Calculated properties

crystal  symmetry  theory  remark  result
Rh-Co-Cu-Ga compound Rh<sub>6</sub>CoCuGa<sub>8</sub>  I4/mmm, No. 139  MACE-MPA-0 (machine-learned potential)  -  cell volume V (32 atoms) 438.5 Å³; volume per atom 13.70 Å³
iron iridium germanide FeIr<sub>2</sub>Ge  Fm-3m, No. 225  DFT-LDA  -  cell volume V (Z = 4) 212.8 Å³
RbSnH2  C2  BEEF-vdW  -  cell volume V 504.7 Å³; number of atoms in the cell 16; volume per atom 31.55 Å³
BaMg2(AsO4)2  R-3  r2SCAN meta-GGA  -  cell volume V (hexagonal axes) 507.8 Å³; number of atoms in the cell 39
rock-salt SnSe  Fm-3m  DFT (PBEsol)  -  cell volume V 210.4 Å³; number of atoms in the cell 8
Li2ZnCl4  P-42m  SG4  -  cell volume V (7 atoms) 161.2 Å³
MgTi2P2Cl2  Cm  PET-OMat-S (machine-learned potential)  -  cell volume V 275.5 Å³; number of formula units Z 2; volume per atom 19.68 Å³
orthorhombic strontium hydride  -  rVV10  -  cell volume V 177.7 Å³; number of atoms in the cell 12
Ti-Nb-Cr compound TiNb<sub>2</sub>Cr  P4/mmm, No. 123  r2SCAN meta-GGA  -  cell volume V (Z = 1) 64.44 Å³; volume per atom 16.11 Å³
EuPd3B  Pm-3m  DFT (PBEsol)  -  cell volume V 79.22 Å³; number of atoms in the cell 5
Nb<sub>2</sub>W<sub>2</sub>CN<sub>2</sub>  Imm2, No. 44  DFT (PBEsol)  -  cell volume V (14 atoms) 159.2 Å³; volume per atom 11.37 Å³
tantalum pentoxide (Ta<sub>2</sub>O<sub>5</sub>)  Cmmm, No. 65  MACE-MPA-0+D3(BJ) (machine-learned potential)  -  cell volume V (Z = 2) 196.7 Å³
GdAl2  Fd-3m  optB88-vdW  -  cell volume V (24 atoms) 494.4 Å³
CsGeH<sub>3</sub>  Cm, No. 8  r2SCAN meta-GGA  -  cell volume V 237.4 Å³; number of atoms in the cell 10
copper gold germanide Cu<sub>6</sub>AuGe<sub>2</sub>  Immm, No. 71  r2SCAN meta-GGA  -  cell volume V (18 atoms) 241.0 Å³
americium dibromide (AmBr<sub>2</sub>)  P2<sub>1</sub>/c, No. 14  r2SCAN meta-GGA  -  cell volume V (12 atoms) 397.4 Å³
CsI  Amm2  DFT (PBE)  -  cell volume V (Z = 20) 9477 Å³
SnSiO<sub>4</sub>  C2, No. 5  DFT (PBE)  -  cell volume V 442.1 Å³; number of atoms in the cell 24
Mg2Fe3Ga  R-3m  r2SCAN meta-GGA  -  cell volume V (hexagonal axes) 268.5 Å³; number of formula units Z 3
strontium hafnium titanium oxide Sr<sub>2</sub>HfTiO<sub>6</sub>  Pmm2, No. 25  MACE-MPA-0 (machine-learned potential)  -  cell volume V 134.0 Å³; number of formula units Z 1
antimony telluride (Sb<sub>2</sub>Te<sub>3</sub>)  Fdd2, No. 43  MS-B86bl  doubtful: it relaxed to a cell whose proportions differ from the given one's by over 8%  cell volume V (40 atoms) 1424 Å³; volume per atom 35.60 Å³
ZnB2GeN4  I-42m  HSE06 hybrid DFT  -  cell volume V 132.4 Å³; number of atoms in the cell 16; volume per atom 8.272 Å³
nickel indium antimonide Ni<sub>4</sub>InSb<sub>12</sub>  Im-3, No. 204  r²SCAN+rVV10  -  cell volume V (34 atoms) 783.4 Å³; volume per atom 23.04 Å³
FeGe  Pnma  r2SCAN meta-GGA  -  cell volume V (8 atoms) 110.5 Å³
GaSc2AlN4  Pmmm  HSE06 hybrid DFT  -  cell volume V (8 atoms) 81.50 Å³; volume per atom 10.19 Å³
Sr-Al-Ga compound SrAl<sub>2</sub>Ga<sub>2</sub>  P-3m1, No. 164  DFT (PBE)  -  cell volume V (5 atoms) 123.9 Å³; volume per atom 24.78 Å³
strontium copper arsenide SrCu<sub>4</sub>As<sub>2</sub>  R-3m, No. 166  TM  -  cell volume V (hexagonal axes, Z = 3) 343.2 Å³
Ba<sub>3</sub>Ni<sub>2</sub>SeO<sub>9</sub>  P3m1, No. 156  r²SCAN+U  -  cell volume V (Z = 2) 398.7 Å³
GaSi<sub>3</sub>O<sub>3</sub>N<sub>3</sub>  P-6m2, No. 187  r2SCAN meta-GGA  -  cell volume V 153.9 Å³; number of atoms in the cell 10; volume per atom 15.39 Å³
zirconium tungsten oxide ZrWO<sub>5</sub>  I4mm, No. 107  MACE-MPA-0 (machine-learned potential)  -  cell volume V 281.2 Å³; number of formula units Z 2
PZT 60/40 (Pb<sub>5</sub>Zr<sub>3</sub>Ti<sub>2</sub>O<sub>15</sub>)  R3m, No. 160  DFT (PBE)  -  cell volume V (hexagonal axes) 1062 Å³; number of atoms in the cell 75
Ga<sub>2</sub>TeSe  P3m1, No. 156  PBE+D3(BJ)  -  cell volume V 216.9 Å³; number of formula units Z 2; volume per atom 27.11 Å³